Simulation summary

| formula | symmetry | theory | result |
|---|---|---|---|
| monoclinic Ag<sub>3</sub>MnI<sub>2</sub>Cl<sub>6</sub> | C2/m, #12 | r²SCAN+U+rVV10 | formation energy relative to the convex hull 87 meV per atom; DOS at E<sub>F</sub> 0.37 per eV per atom; Sommerfeld parameter γ from the bare DOS at E<sub>F</sub> 10.4 mJ/(mol K²); calculated density 4.70 g cm⁻³; heat of formation with spin-orbit effects included -0.672 eV/atom |
| trigonal La<sub>3</sub>Al<sub>4</sub>Si<sub>6</sub> | P-3m1, #164 | r²SCAN | formation energy relative to the convex hull 1 meV per atom; cohesive energy per atom 4.69 eV/atom; DOS at E<sub>F</sub> 0.34 per eV per atom; Sommerfeld parameter γ from the bare DOS at E<sub>F</sub> 10.5 mJ/(mol K²); calculated density 4.07 g cm⁻³ |
| monoclinic Pd<sub>2</sub>Au<sub>3</sub>Al<sub>2</sub> | C2/m, #12 | r²SCAN | formation energy relative to the convex hull 50 meV per atom; cohesive energy per atom 4.15 eV/atom; DOS at E<sub>F</sub> 0.26 per eV per atom; Sommerfeld parameter γ from the bare DOS at E<sub>F</sub> 4.27 mJ/(mol K²); calculated density 12.88 g cm⁻³; heat of formation with spin-orbit effects included -0.495 eV/atom |
| hexagonal Lu<sub>2</sub>CBi | P6<sub>3</sub>/mmc, #194 | r²SCAN, harmonic | high-to-low edge ratio of the lowest-lying vibrational band gap at the r2SCAN level (1 if no gap opens) 2.17; zero-point energy (r2SCAN) 35.4 meV per atom; lattice vibrational entropy (r2SCAN, T = 298 K) 142.4 J/(mol K) |
| tetragonal VMnNi<sub>2</sub> | I4/mmm, #139 | r²SCAN | formation energy relative to the convex hull 29 meV per atom; cohesive energy per atom 4.53 eV/atom; DOS at E<sub>F</sub> 0.47 per eV per atom; Sommerfeld parameter γ from the bare DOS at E<sub>F</sub> 4.40 mJ/(mol K²); calculated density 7.90 g cm⁻³ |
| Ti3CuAl2C | Fd-3m | r²SCAN | formation energy relative to the convex hull 0.0 meV per atom; cohesive energy per atom 5.32 eV/atom; DOS at E<sub>F</sub> 0.46 per eV per atom; Sommerfeld parameter γ from the bare DOS at E<sub>F</sub> 7.63 mJ/(mol K²); calculated density 4.78 g cm⁻³ |
| La12Co6Ni | Im-3 | r²SCAN | formation energy relative to the convex hull 130 meV per atom; cohesive energy per atom 4.18 eV/atom; DOS at E<sub>F</sub> 0.91 per eV per atom; Sommerfeld parameter γ from the bare DOS at E<sub>F</sub> 40.9 mJ/(mol K²); calculated density 6.80 g cm⁻³ |
| orthorhombic V<sub>2</sub>Ni<sub>3</sub> | Cmcm, #63 | PBEsol+DMFT | γ<sub>el</sub> 31.800 mJ/(mol K²) |
| hexagonal Nb<sub>2</sub>PbC | P6<sub>3</sub>/mmc, #194 | PBEsol+DMFT | γ<sub>el</sub> 4.064 mJ/(mol K²) |
| tetragonal Ba<sub>2</sub>Ir<sub>3</sub>AuSn<sub>4</sub> | P-4m2, #115 | r²SCAN | formation energy relative to the convex hull 73 meV per atom; cohesive energy per atom 4.68 eV/atom; DOS at E<sub>F</sub> 0.66 per eV per atom; Sommerfeld parameter γ from the bare DOS at E<sub>F</sub> 15.6 mJ/(mol K²); calculated density 10.51 g cm⁻³; heat of formation with spin-orbit effects included -0.477 eV/atom |
| cubic Zn<sub>4</sub>SeS<sub>3</sub> | P-43m, #215 | r²SCAN+rVV10, harmonic | high-to-low edge ratio of the lowest-lying vibrational band gap at the r2SCAN level (1 if no gap opens) 1.04; zero-point energy (r2SCAN) 37.3 meV per atom; lattice vibrational entropy (r2SCAN, T = 298 K) 245.6 J/(mol K) |
| tetragonal Zn<sub>2</sub>SnSiN<sub>4</sub> | I-4, #82 | r²SCAN | isochoric molar heat capacity at 50 K 19.2 J/(mol K); isochoric molar heat capacity at 100 K 55.2 J/(mol K); isochoric molar heat capacity at 200 K 104.8 J/(mol K); isochoric molar heat capacity at 298 K 138.4 J/(mol K); isochoric molar heat capacity at 600 K 179.2 J/(mol K); isochoric molar heat capacity at 1000 K 191.2 J/(mol K) |
| Ni15Al4Si | P4/mmm | r²SCAN | formation energy relative to the convex hull 1 meV per atom; cohesive energy per atom 4.87 eV/atom; DOS at E<sub>F</sub> 0.58 per eV per atom; Sommerfeld parameter γ from the bare DOS at E<sub>F</sub> 27.4 mJ/(mol K²); calculated density 7.78 g cm⁻³ |
| tetragonal Ti<sub>3</sub>Ag<sub>2</sub> | I4/mmm, #139 | PBEsol+DMFT | γ<sub>el</sub> 16.105 mJ/(mol K²) |
| tetragonal MoFeIr<sub>2</sub> | I4/mmm, #139 | r²SCAN | formation energy relative to the convex hull 57 meV per atom; cohesive energy per atom 6.37 eV/atom; DOS at E<sub>F</sub> 0.60 per eV per atom; Sommerfeld parameter γ from the bare DOS at E<sub>F</sub> 5.64 mJ/(mol K²); calculated density 15.87 g cm⁻³; heat of formation with spin-orbit effects included -0.234 eV/atom |
| rhombohedral K<sub>4</sub>Np<sub>3</sub>TiS<sub>8</sub> | R-3m, #166 | r²SCAN+rVV10 | formation energy relative to the convex hull 37 meV per atom; cohesive energy per atom 4.83 eV/atom; DOS at E<sub>F</sub> 0.16 per eV per atom; Sommerfeld parameter γ from the bare DOS at E<sub>F</sub> 5.9 mJ/(mol K²); calculated density 4.78 g cm⁻³; heat of formation with spin-orbit effects included -1.801 eV/atom |